Calculations on LaGaTe2 (R-3m) with HSE06+D3 yield a calculated band gap of 0.8 eV.

Calculations on BaNpF6 (Fm-3m) with HSE yield a calculated band gap of 4.3 eV.

With r²SCAN, we obtain for Fe3GeC (Cmcm) a calculated band gap of 0.0 eV.

With HSE, we obtain for alpha-Na2UO4 (+3% shear, axes [010] and [100]) a calculated band gap of 3.9 eV.

Calculations on Cs6PoO6 (R-3) with HSE yield a calculated band gap of 2.7 eV.

With HSE, we obtain for CeAm5N6 (C2/m) a calculated band gap of 0.0 eV.

Calculations on Tl3Pr2DyTe6 (C2/m) with HSE (remark: 4f levels left out) yield a calculated band gap of 0.9 eV.

With HSE, we obtain for C10H16O5 (P1) a calculated band gap of 7.1 eV.

Calculations on C6H6N4O3Pb (P21/c) with HSE yield a calculated band gap of 3.1 eV.

With GGA-PBEsol, we obtain for Zn2LaS3 (P-3m1) a calculated band gap of 0.0 eV.

Calculations on Pd2RhSb (P4/mmm) with HSE yield a calculated band gap of 0.0 eV.

With HSE, we obtain for Sr2BiInSe5 (Cmc21) a calculated band gap of 1.8 eV.

With DD-r2SCANH, we obtain for BaZnO2 (Cmcm) (biaxially strained by +2% in the (010) plane, cell otherwise fixed) a calculated band gap of 4.7 eV.

Calculations on WRu4NiAl2 (R-3m) (under biaxial strain of +2.4% in the (10-10) plane) with HSE yield a calculated band gap of 0.0 eV.

With LDA (VWN), we obtain for CaRh3Ga2 (P6/mmm) a calculated band gap of 0.0 eV.

Calculations on RaBaCuScO3Te (P4/nmm) with r2SCAN+rVV10 yield a calculated band gap of 1.4 eV.

With HSE, we obtain for Ag2CdSiTe2Se2 (Fmm2) a calculated band gap of 0.9 eV.

Calculations on NiHfON (P21/m) with HSE yield a calculated band gap of 0.8 eV.

Calculations on Ta2VMoGa2 (P-4m2) with PBEsol+DMFT yield a calculated band gap of 0.0 eV.

Calculations on Cs3Pb4F12 (Im-3m) with r²SCAN yield a calculated band gap of 0.0 eV.

Calculations on Ag7Ni (C2/m) with HSE yield a calculated band gap of 0.0 eV.

Calculations on CaGaInS4 (P4/nbm) with LMBJ yield a calculated band gap of 3.1 eV.

Calculations on LiCr2VO6 (R3) with r2SCAN+U yield a calculated band gap of 1.2 eV.

Calculations on K2SrCdSb2 (Pmc21) with HSE yield a calculated band gap of 0.9 eV.

Calculations on SrMgIn2Zn2 (P-3m1) with r2SCAN+rVV10 yield a calculated band gap of 0.0 eV.

Calculations on Cu7S4 (P1) with r²SCAN yield a calculated band gap of 0.0 eV. When Cu1.75S (alloy, orthorhombic anilite, Pnma) is measured, the optical gap is 2.02 eV (direct-gap extrapolation, thermally evaporated film, Tauc plot).

Calculations on BaCdCu2P2 (P-3m1) (with the lattice vectors of BaMgCu2P2) with WC yield a calculated band gap of 0.0 eV.

With HSE12, we obtain for BaPbZr2O6 (Imm2) a calculated band gap of 5.2 eV.

With HSE, we obtain for a random alloy of GeSe0.5S1.5 (Fdd2) a calculated band gap of 3.0 eV.

With HSE, we obtain for Ba2SiO4 (P21/m) (-2.4% biaxial strain in the (100) plane) a calculated band gap of 6.2 eV.

With GGA-PBEsol, we obtain for Cs2PdF3I (Amm2) a calculated band gap of 1.0 eV.

Calculations on BaIrGe (P4/nmm) with HSE yield a calculated band gap of 0.0 eV.